[r2SCAN meta-GGA] Au4Zn3 [R-3m, rhombohedral]: per-atom electron population of the occupied Au(5d) states = 9.8, EF-referenced center of mass of the occupied Au 5d partial DOS = -4.73 eV, per-atom electron population of the occupied Zn(3d) states = 10, EF-referenced center of mass of the occupied Zn 3d partial DOS = -7.76 eV
[r2SCAN+rVV10] C5H3ClN2O2 [P21/c]: per-atom electron population of the occupied C(2p) states = 2.6, VBM-referenced center of mass of the occupied C 2p partial DOS = -4.59 eV, per-atom electron population of the occupied H(1s) states = 0.7, VBM-referenced center of mass of the occupied H 1s partial DOS = -5.18 eV, per-atom electron population of the occupied O(2p) states = 4.3, VBM-referenced center of mass of the occupied O 2p partial DOS = -3.16 eV
[r2SCAN meta-GGA] ThFe4As12 [Im-3, cubic]: per-atom electron population of the occupied Th(6d) states = 2.6, per-atom electron population of the occupied Th(5f) states = 0.8, VBM-referenced center of mass of the occupied Th 5f partial DOS = -1.86 eV, per-atom electron population of the occupied Fe(3d) states = 7.1, VBM-referenced center of mass of the occupied Fe 3d partial DOS = -1.51 eV, per-atom electron population of the occupied As(4s) states = 1.6
[r2SCAN+rVV10] C5H10N3O4P [P-1, triclinic]: per-atom electron population of the occupied C(2p) states = 2.6, VBM-referenced center of mass of the occupied C 2p partial DOS = -5.08 eV, per-atom electron population of the occupied H(1s) states = 0.6, VBM-referenced center of mass of the occupied H 1s partial DOS = -6.32 eV, per-atom electron population of the occupied P(3p) states = 1.1, VBM-referenced center of mass of the occupied P 3p partial DOS = -5.72 eV
[r2SCAN meta-GGA] VZn2 [Cmcm]: per-atom electron population of the occupied V(3d) states = 4.2, EF-referenced center of mass of the occupied V 3d partial DOS = -1.55 eV, per-atom electron population of the occupied Zn(3d) states = 10, EF-referenced center of mass of the occupied Zn 3d partial DOS = -7.67 eV
[r2SCAN+rVV10] C12H10Ho2O16 [P-1, triclinic]: per-atom electron population of the occupied O(2p) states = 4.8, VBM-referenced center of mass of the occupied O 2p partial DOS = -3.35 eV
[r2SCAN meta-GGA] MgO2 [Pa-3]: per-atom electron population of the occupied O(2p) states = 4.7, VBM-referenced center of mass of the occupied O 2p partial DOS = -3.07 eV
[r2SCAN meta-GGA] CuAuS [Cmcm, orthorhombic]: per-atom electron population of the occupied Cu(3d) states = 9.8, VBM-referenced center of mass of the occupied Cu 3d partial DOS = -1.92 eV, per-atom electron population of the occupied Au(5d) states = 9.6, VBM-referenced center of mass of the occupied Au 5d partial DOS = -3.93 eV, per-atom electron population of the occupied S(3p) states = 4.8, VBM-referenced center of mass of the occupied S 3p partial DOS = -4.52 eV
[r2SCAN meta-GGA] Cu2ZrTeS2 [C2/m]: per-atom electron population of the occupied Cu(3d) states = 9.7, VBM-referenced center of mass of the occupied Cu 3d partial DOS = -2.99 eV, per-atom electron population of the occupied Zr(4d) states = 2.9, per-atom electron population of the occupied Te(5s) states = 1.8, VBM-referenced center of mass of the occupied Te 5s partial DOS = -12.10 eV, per-atom electron population of the occupied Te(5p) states = 4.6
[r2SCAN meta-GGA] Sn3BrF5 [P2_1/c, monoclinic]: per-atom electron population of the occupied Sn(5s) states = 1.8, VBM-referenced center of mass of the occupied Sn 5s partial DOS = -3.73 eV, per-atom electron population of the occupied Sn(5p) states = 0.9, VBM-referenced center of mass of the occupied Sn 5p partial DOS = -3.69 eV, per-atom electron population of the occupied Br(4p) states = 5.5, VBM-referenced center of mass of the occupied Br 4p partial DOS = -1.38 eV
[r2SCAN meta-GGA] CaIr2Si2 [P4/nmm, tetragonal]: per-atom electron population of the occupied Ir(5d) states = 8.2, EF-referenced center of mass of the occupied Ir 5d partial DOS = -3.49 eV, per-atom electron population of the occupied Si(3p) states = 2.9, EF-referenced center of mass of the occupied Si 3p partial DOS = -4.36 eV
[r2SCAN meta-GGA] RbTlPtF6 [P312, trigonal]: per-atom electron population of the occupied Pt(5d) states = 7.4, VBM-referenced center of mass of the occupied Pt 5d partial DOS = -3.43 eV, per-atom electron population of the occupied F(2p) states = 5.6, VBM-referenced center of mass of the occupied F 2p partial DOS = -3.65 eV